Computed values

crystal; space group; system; method; remark; result
AlVZr; No. 74; -; r²SCAN; -; "N_4d(EF) of Zr in states/(eV·Zr atom) 0.87; N_3d(EF) of V in states/(eV·V atom) 0.60; N_3p(EF) of Al in states/(eV·Al atom) 0.14"
RhNaO₂; No. 160; -; HSE06+BSE; -; photon energy of the first optically allowed exciton resonance 2.861 eV
Sc4C; Cmce; on the lattice of Sc4O; r²SCAN; -; electronic density of states near the Fermi level (within about 0.2 eV) 1.483 states/eV per atom
VCrS₄; No. 187; at 600 K; r2SCAN+rVV10; -; "50% quantile of the κL-weighted phonon frequency distribution 105 cm^-1; 90% quantile of the κL-weighted phonon frequency distribution 197 cm^-1"
Au₈Cu₂Pd₃; No. 10; -; r²SCAN; -; "N_4d(EF) of Pd in states/(eV·Pd atom) 0.42; N_3d(EF) of Cu in states/(eV·Cu atom) 0.097; N_5d(EF) of Au in states/(eV·Au atom) 0.084"
ordered LaNi₂Ge₀.₅Si₁.₅; No. 115; -; r²SCAN; -; "elastic shear modulus 60.8 GPa; elastic modulus (E) 158 GPa; Poisson's ratio 0.30; mass per unit volume 6.81 g/cc; B 128 GPa; universal anisotropy index (5G_V/GR + KV/KR − 6) 0.66"
SiGe; F-43m; Sb migration by the interstitial mechanism, ordered zinc-blende, charge -1; HSE06; -; migration barrier in the (1 -1 -1) plane 0.94 eV
NiNb₃ (221) surface; No. 223; no spin; r²SCAN; -; surface energy 2.54 J/m^2
YScCu2Ge2; P-3m1; -; r²SCAN; -; ρλ along the worst axis 52.4 ×10⁻¹⁶ Ω m²
Zr₃Pb₄O₁₀; No. 139; -; r²SCAN; -; E_form -2.46 eV/atom
NbCu₃O₄ (110) surface; No. 121; -; r²SCAN; perhaps lowered by a distortion; surface energy 0.52 J/m^2
AlK₃Se₃; No. 14; -; r2SCAN+rVV10; -; "electron occupation of the 3p subshell per potassium atom 6.0; mean energy of the filled potassium 3p states measured from the valence band edge -13.28 eV; electron occupation of the 3p subshell per aluminum atom 1.8; electron occupation of the 4p subshell per selenium atom 5.0; mean energy of the filled selenium 4p states measured from the valence band edge -1.19 eV"
Sr2InSbO6; C2/m; -; r²SCAN; -; E_form -2.42 eV/atom
Mn₃Ta₂Ti₃; No. 71; -; r²SCAN; -; "average volume of titanium atoms by Bader partitioning 11.3 Å^3; average volume of tantalum atoms by Bader partitioning 18.6 Å^3; average volume of manganese atoms by Bader partitioning 17.5 Å^3"
Ca₂Se₃O₈; No. 2; at 300 K; r²SCAN; -; "grain-interior phonon thermal conductivity parallel to a at 100 nm grain size 1.4 W/mK; lattice thermal conductivity along the b axis within a single 100 nm grain 0.90 W/mK; single-grain lattice thermal conductivity κl (c axis, 100 nm grain) 1.3 W/mK"
TmRbO₂; No. 166; -; r²SCAN; 4f levels left out; "linear pressure coefficient of Eg 10.9 meV/GPa; computed band gap volume deformation potential -1.03 eV; B 94.0 GPa"